1. AuF6Rb (space group R-3), n-type conduction: r2SCAN + spin-orbit coupling (remark: The electrons are so heavy that they may hop rather than move in bands, which the calculation assumes) thermoelectric power at 600 K and a carrier density of 1e+18 cm⁻³ -875 μV K⁻¹, thermoelectric power at 600 K and a carrier density of 1e+19 cm⁻³ -676 μV K⁻¹, thermoelectric power at 600 K and a carrier density of 1e+20 cm⁻³ -478 μV K⁻¹, thermoelectric power at 600 K and a carrier density of 1e+21 cm⁻³ -278 μV K⁻¹
2. Al7BN8 (space group Cm), n-type conduction: HSE06 + spin-orbit coupling thermoelectric power at 600 K and a carrier density of 1e+18 cm⁻³ -493 μV K⁻¹, thermoelectric power at 600 K and a carrier density of 1e+19 cm⁻³ -298 μV K⁻¹, thermoelectric power at 600 K and a carrier density of 1e+20 cm⁻³ -127 μV K⁻¹, thermoelectric power at 600 K and a carrier density of 1e+21 cm⁻³ -49 μV K⁻¹
3. O6Sr3W (space group C2/m), n-type conduction: HSE06 + spin-orbit coupling thermoelectric power at 600 K and a carrier density of 1e+18 cm⁻³ -664 μV K⁻¹, thermoelectric power at 600 K and a carrier density of 1e+19 cm⁻³ -467 μV K⁻¹, thermoelectric power at 600 K and a carrier density of 1e+20 cm⁻³ -280 μV K⁻¹, thermoelectric power at 600 K and a carrier density of 1e+21 cm⁻³ -132 μV K⁻¹
4. MgSb4Se7 (space group C2/m), n-type conduction: HSE06 + spin-orbit coupling thermoelectric power at 600 K and a carrier density of 1e+18 cm⁻³ -394 μV K⁻¹, thermoelectric power at 600 K and a carrier density of 1e+19 cm⁻³ -214 μV K⁻¹, thermoelectric power at 600 K and a carrier density of 1e+20 cm⁻³ -80 μV K⁻¹
5. BaNiO2 (space group Cmcm), free holes: r2SCAN+U + spin-orbit coupling thermoelectric power at 600 K and a carrier density of 1e+18 cm⁻³ 741 μV K⁻¹, thermoelectric power at 600 K and a carrier density of 1e+19 cm⁻³ 543 μV K⁻¹, thermoelectric power at 600 K and a carrier density of 1e+20 cm⁻³ 346 μV K⁻¹, thermoelectric power at 600 K and a carrier density of 1e+21 cm⁻³ 158 μV K⁻¹
6. kiddcreekite Cu6S8SnW, n-type conduction: r2SCAN + spin-orbit coupling (remark: The undoped crystal's own electrons and holes change the coefficient by 10 μV/K or more up to 10¹⁸ per cm³ at 900 K, and the second set's often at heavier doping and lower temperature too. Those values hang on the gap, and on giving electrons and holes the same relaxation time. r2SCAN usually makes a gap too narrow. HSE06 gives these bands a gap of 1.60 eV) thermoelectric power at 600 K and a carrier density of 1e+18 cm⁻³ -407 μV K⁻¹, thermoelectric power at 600 K and a carrier density of 1e+19 cm⁻³ -222 μV K⁻¹, thermoelectric power at 600 K and a carrier density of 1e+20 cm⁻³ -101 μV K⁻¹, thermoelectric power at 600 K and a carrier density of 1e+21 cm⁻³ -65 μV K⁻¹
7. Bi2CuS5Sc (space group Cmc21), free holes: r2SCAN + spin-orbit coupling (remark: The undoped crystal's own electrons and holes change the coefficient by 10 μV/K or more up to 10¹⁸ per cm³ at 600 K and up to 10¹⁹ at 900 K, and the second set's often at heavier doping and lower temperature too. Those values, of which some even have their sign reversed, hang on the gap, and on giving electrons and holes the same relaxation time. r2SCAN usually makes a gap too narrow) thermoelectric power at 600 K and a carrier density of 1e+18 cm⁻³ 619 μV K⁻¹, thermoelectric power at 600 K and a carrier density of 1e+19 cm⁻³ 444 μV K⁻¹, thermoelectric power at 600 K and a carrier density of 1e+20 cm⁻³ 249 μV K⁻¹, thermoelectric power at 600 K and a carrier density of 1e+21 cm⁻³ 97 μV K⁻¹
8. InO4V-I, free holes: r2SCAN + spin-orbit coupling thermoelectric power at 600 K and a carrier density of 1e+18 cm⁻³ 760 μV K⁻¹, thermoelectric power at 600 K and a carrier density of 1e+19 cm⁻³ 561 μV K⁻¹, thermoelectric power at 600 K and a carrier density of 1e+20 cm⁻³ 364 μV K⁻¹, thermoelectric power at 600 K and a carrier density of 1e+21 cm⁻³ 178 μV K⁻¹
9. Cd4NaP3 (space group R-3m), n-type conduction: r2SCAN + spin-orbit coupling (remark: The undoped crystal's own electrons and holes change the coefficient by 10 μV/K or more up to 10¹⁸ per cm³ at 600 K and up to 10¹⁸ at 900 K, and the second set's often at heavier doping and lower temperature too. Those values hang on the gap, and on giving electrons and holes the same relaxation time. r2SCAN usually makes a gap too narrow. HSE06 gives these bands a gap of 0.65 eV) thermoelectric power at 600 K and a carrier density of 1e+18 cm⁻³ -277 μV K⁻¹, thermoelectric power at 600 K and a carrier density of 1e+19 cm⁻³ -144 μV K⁻¹, thermoelectric power at 600 K and a carrier density of 1e+20 cm⁻³ -94 μV K⁻¹
10. cubic antiperovskite BiNSr3, free holes: r2SCAN + spin-orbit coupling (remark: The undoped crystal's own electrons and holes change the coefficient by 10 μV/K or more up to 10¹⁸ per cm³ at 600 K and up to 10¹⁹ at 900 K, and the second set's often at heavier doping and lower temperature too. Those values hang on the gap, and on giving electrons and holes the same relaxation time. r2SCAN usually makes a gap too narrow. HSE06 gives these bands a gap of 0.58 eV) thermoelectric power at 600 K and a carrier density of 1e+18 cm⁻³ 282 μV K⁻¹, thermoelectric power at 600 K and a carrier density of 1e+19 cm⁻³ 240 μV K⁻¹, thermoelectric power at 600 K and a carrier density of 1e+20 cm⁻³ 100 μV K⁻¹
11. CsF6Sb (space group R-3), free holes: r2SCAN + spin-orbit coupling (remark: The holes are so heavy that they may hop rather than move in bands, which the calculation assumes) thermoelectric power at 600 K and a carrier density of 1e+18 cm⁻³ 926 μV K⁻¹, thermoelectric power at 600 K and a carrier density of 1e+19 cm⁻³ 728 μV K⁻¹, thermoelectric power at 600 K and a carrier density of 1e+20 cm⁻³ 529 μV K⁻¹, thermoelectric power at 600 K and a carrier density of 1e+21 cm⁻³ 331 μV K⁻¹
12. Ba3O20Si4TeZn6 (space group C2/m), n-type conduction: HSE06 + spin-orbit coupling thermoelectric power at 600 K and a carrier density of 1e+18 cm⁻³ -477 μV K⁻¹, thermoelectric power at 600 K and a carrier density of 1e+19 cm⁻³ -282 μV K⁻¹, thermoelectric power at 600 K and a carrier density of 1e+20 cm⁻³ -112 μV K⁻¹
13. BaO3Si (space group C2/c), n-type conduction: r2SCAN + spin-orbit coupling thermoelectric power at 600 K and a carrier density of 1e+18 cm⁻³ -488 μV K⁻¹, thermoelectric power at 600 K and a carrier density of 1e+19 cm⁻³ -293 μV K⁻¹, thermoelectric power at 600 K and a carrier density of 1e+20 cm⁻³ -121 μV K⁻¹
14. HgO4Zn3 (space group Pmn21), free holes: r2SCAN + spin-orbit coupling (remark: The undoped crystal's own electrons and holes change the coefficient by 10 μV/K or more up to 10¹⁹ per cm³ at 300 K, up to 10²⁰ at 600 K and up to 10²⁰ at 900 K, and the second set's often at heavier doping and lower temperature too. Those values, of which some even have their sign reversed, hang on the gap, and on giving electrons and holes the same relaxation time. r2SCAN usually makes a gap too narrow. HSE06 gives these bands a gap of 1.22 eV) thermoelectric power at 600 K and a carrier density of 1e+18 cm⁻³ -104 μV K⁻¹, thermoelectric power at 600 K and a carrier density of 1e+19 cm⁻³ -54 μV K⁻¹, thermoelectric power at 600 K and a carrier density of 1e+20 cm⁻³ 261 μV K⁻¹, thermoelectric power at 600 K and a carrier density of 1e+21 cm⁻³ 157 μV K⁻¹
15. norsethite BaC2MgO6 (space group R-3c), free holes: HSE06 + spin-orbit coupling thermoelectric power at 600 K and a carrier density of 1e+18 cm⁻³ 716 μV K⁻¹, thermoelectric power at 600 K and a carrier density of 1e+19 cm⁻³ 518 μV K⁻¹, thermoelectric power at 600 K and a carrier density of 1e+20 cm⁻³ 322 μV K⁻¹, thermoelectric power at 600 K and a carrier density of 1e+21 cm⁻³ 143 μV K⁻¹
16. orthorhombic perovskite NdO3Sc, free holes: HSE06 thermoelectric power at 600 K and a carrier density of 1e+18 cm⁻³ 792 μV K⁻¹, thermoelectric power at 600 K and a carrier density of 1e+19 cm⁻³ 594 μV K⁻¹, thermoelectric power at 600 K and a carrier density of 1e+20 cm⁻³ 397 μV K⁻¹, thermoelectric power at 600 K and a carrier density of 1e+21 cm⁻³ 209 μV K⁻¹
17. Cu2HgSnSe3S (space group Cm), electrons: r2SCAN + spin-orbit coupling (remark: The undoped crystal's own electrons and holes change the coefficient by 10 μV/K or more up to 10¹⁸ per cm³ at 300 K, up to 10¹⁹ at 600 K and up to 10²⁰ at 900 K, and the second set's often at heavier doping and lower temperature too. Those values hang on the gap, and on giving electrons and holes the same relaxation time. r2SCAN can close a real gap. HSE06 gives these bands a gap of 0.40 eV) thermoelectric power at 600 K and a carrier density of 1e+18 cm⁻³ -57 μV K⁻¹, thermoelectric power at 600 K and a carrier density of 1e+19 cm⁻³ -88 μV K⁻¹, thermoelectric power at 600 K and a carrier density of 1e+20 cm⁻³ -99 μV K⁻¹
18. elpasolite BiCs2F6K, free holes: r2SCAN + spin-orbit coupling thermoelectric power at 600 K and a carrier density of 1e+18 cm⁻³ 777 μV K⁻¹, thermoelectric power at 600 K and a carrier density of 1e+19 cm⁻³ 579 μV K⁻¹, thermoelectric power at 600 K and a carrier density of 1e+20 cm⁻³ 380 μV K⁻¹, thermoelectric power at 600 K and a carrier density of 1e+21 cm⁻³ 178 μV K⁻¹
19. AsBePSn (space group I212121), n-type conduction: HSE06 + spin-orbit coupling thermoelectric power at 600 K and a carrier density of 1e+18 cm⁻³ -557 μV K⁻¹, thermoelectric power at 600 K and a carrier density of 1e+19 cm⁻³ -361 μV K⁻¹, thermoelectric power at 600 K and a carrier density of 1e+20 cm⁻³ -182 μV K⁻¹, thermoelectric power at 600 K and a carrier density of 1e+21 cm⁻³ -87 μV K⁻¹
20. iridarsenite (IrAs2) (space group P21/c), electrons: r2SCAN + spin-orbit coupling (remark: The undoped crystal's own electrons and holes change the coefficient by 10 μV/K or more up to 10¹⁹ per cm³ at 900 K, and the second set's often at heavier doping and lower temperature too. Those values hang on the gap, and on giving electrons and holes the same relaxation time. r2SCAN usually makes a gap too narrow. HSE06 gives these bands a gap of 1.28 eV) thermoelectric power at 600 K and a carrier density of 1e+18 cm⁻³ -649 μV K⁻¹, thermoelectric power at 600 K and a carrier density of 1e+19 cm⁻³ -454 μV K⁻¹, thermoelectric power at 600 K and a carrier density of 1e+20 cm⁻³ -269 μV K⁻¹, thermoelectric power at 600 K and a carrier density of 1e+21 cm⁻³ -146 μV K⁻¹
21. Sr5P4 (space group Cmce), holes: r2SCAN + spin-orbit coupling (remark: The undoped crystal's own electrons and holes change the coefficient by 10 μV/K or more up to 10¹⁸ per cm³ at 900 K, and the second set's often at heavier doping and lower temperature too. Those values hang on the gap, and on giving electrons and holes the same relaxation time. r2SCAN usually makes a gap too narrow. HSE06 gives these bands a gap of 1.49 eV) thermoelectric power at 600 K and a carrier density of 1e+18 cm⁻³ 606 μV K⁻¹, thermoelectric power at 600 K and a carrier density of 1e+19 cm⁻³ 408 μV K⁻¹, thermoelectric power at 600 K and a carrier density of 1e+20 cm⁻³ 212 μV K⁻¹, thermoelectric power at 600 K and a carrier density of 1e+21 cm⁻³ 46 μV K⁻¹
22. CuP3Sr2Zn2 (space group P63/mmc), free holes: HSE06 + spin-orbit coupling thermoelectric power at 600 K and a carrier density of 1e+18 cm⁻³ 552 μV K⁻¹, thermoelectric power at 600 K and a carrier density of 1e+19 cm⁻³ 356 μV K⁻¹, thermoelectric power at 600 K and a carrier density of 1e+20 cm⁻³ 168 μV K⁻¹
23. CuScW2O8 (space group P-1), electrons: HSE06 + spin-orbit coupling thermoelectric power at 600 K and a carrier density of 1e+18 cm⁻³ -738 μV K⁻¹, thermoelectric power at 600 K and a carrier density of 1e+19 cm⁻³ -540 μV K⁻¹, thermoelectric power at 600 K and a carrier density of 1e+20 cm⁻³ -343 μV K⁻¹, thermoelectric power at 600 K and a carrier density of 1e+21 cm⁻³ -158 μV K⁻¹
24. CsNdS2 (space group R-3m), free holes: HSE06 thermoelectric power at 600 K and a carrier density of 1e+18 cm⁻³ 708 μV K⁻¹, thermoelectric power at 600 K and a carrier density of 1e+19 cm⁻³ 510 μV K⁻¹, thermoelectric power at 600 K and a carrier density of 1e+20 cm⁻³ 318 μV K⁻¹, thermoelectric power at 600 K and a carrier density of 1e+21 cm⁻³ 158 μV K⁻¹
25. CdZn2Te3 (space group Cc), holes: r2SCAN + spin-orbit coupling thermoelectric power at 600 K and a carrier density of 1e+18 cm⁻³ 556 μV K⁻¹, thermoelectric power at 600 K and a carrier density of 1e+19 cm⁻³ 359 μV K⁻¹, thermoelectric power at 600 K and a carrier density of 1e+20 cm⁻³ 175 μV K⁻¹, thermoelectric power at 600 K and a carrier density of 1e+21 cm⁻³ 57 μV K⁻¹
26. AgAsO4Sr (space group Cmcm), n-type conduction: HSE06 + spin-orbit coupling thermoelectric power at 600 K and a carrier density of 1e+18 cm⁻³ -462 μV K⁻¹, thermoelectric power at 600 K and a carrier density of 1e+19 cm⁻³ -268 μV K⁻¹, thermoelectric power at 600 K and a carrier density of 1e+20 cm⁻³ -102 μV K⁻¹
27. SeTe2Zn3 (space group Cc), n-type conduction: r2SCAN + spin-orbit coupling thermoelectric power at 600 K and a carrier density of 1e+18 cm⁻³ -314 μV K⁻¹, thermoelectric power at 600 K and a carrier density of 1e+19 cm⁻³ -139 μV K⁻¹, thermoelectric power at 600 K and a carrier density of 1e+20 cm⁻³ -62 μV K⁻¹
28. MoS2 (space group P63/mmc), n-type conduction: HSE06 + spin-orbit coupling thermoelectric power at 600 K and a carrier density of 1e+18 cm⁻³ -664 μV K⁻¹, thermoelectric power at 600 K and a carrier density of 1e+19 cm⁻³ -466 μV K⁻¹, thermoelectric power at 600 K and a carrier density of 1e+20 cm⁻³ -271 μV K⁻¹, thermoelectric power at 600 K and a carrier density of 1e+21 cm⁻³ -112 μV K⁻¹
29. BaF6Pb (space group R-3), free holes: r2SCAN + spin-orbit coupling (remark: The holes are so heavy that they may hop rather than move in bands, which the calculation assumes) thermoelectric power at 600 K and a carrier density of 1e+18 cm⁻³ 930 μV K⁻¹, thermoelectric power at 600 K and a carrier density of 1e+19 cm⁻³ 732 μV K⁻¹, thermoelectric power at 600 K and a carrier density of 1e+20 cm⁻³ 533 μV K⁻¹, thermoelectric power at 600 K and a carrier density of 1e+21 cm⁻³ 336 μV K⁻¹
30. Ga7Ni3 (space group Im-3m), free holes: HSE06 + spin-orbit coupling thermoelectric power at 600 K and a carrier density of 1e+18 cm⁻³ -2 μV K⁻¹, thermoelectric power at 600 K and a carrier density of 1e+19 cm⁻³ -2 μV K⁻¹, thermoelectric power at 600 K and a carrier density of 1e+20 cm⁻³ -2 μV K⁻¹, thermoelectric power at 600 K and a carrier density of 1e+21 cm⁻³ -4 μV K⁻¹
31. rock-salt BiPr, free holes: r2SCAN + spin-orbit coupling (remark: The undoped crystal's own electrons and holes change the coefficient by 10 μV/K or more up to 10²⁰ per cm³ at 300 K, up to 10²¹ at 600 K and up to 10²¹ at 900 K, and the second set's often at heavier doping and lower temperature too. Those values, of which some even have their sign reversed, hang on the overlap, and on giving electrons and holes the same relaxation time. r2SCAN can close a real gap. In the DFT code and without spin-orbit coupling, HSE06 gives these bands no gap) thermoelectric power at 600 K and a carrier density of 1e+18 cm⁻³ -23 μV K⁻¹, thermoelectric power at 600 K and a carrier density of 1e+19 cm⁻³ -23 μV K⁻¹, thermoelectric power at 600 K and a carrier density of 1e+20 cm⁻³ -21 μV K⁻¹, thermoelectric power at 600 K and a carrier density of 1e+21 cm⁻³ 21 μV K⁻¹
32. Ag2In2S3Se (space group C2), free holes: r2SCAN + spin-orbit coupling (remark: The undoped crystal's own electrons and holes change the coefficient by 10 μV/K or more up to 10¹⁹ per cm³ at 900 K, and the second set's often at heavier doping and lower temperature too. Those values hang on the gap, and on giving electrons and holes the same relaxation time. r2SCAN usually makes a gap too narrow. HSE06 gives these bands a gap of 1.36 eV) thermoelectric power at 600 K and a carrier density of 1e+18 cm⁻³ 632 μV K⁻¹, thermoelectric power at 600 K and a carrier density of 1e+19 cm⁻³ 438 μV K⁻¹, thermoelectric power at 600 K and a carrier density of 1e+20 cm⁻³ 256 μV K⁻¹, thermoelectric power at 600 K and a carrier density of 1e+21 cm⁻³ 122 μV K⁻¹